V2CoIrSi2 in Pm by r2SCAN => E(VB) − E(VB−1) 0.00 eV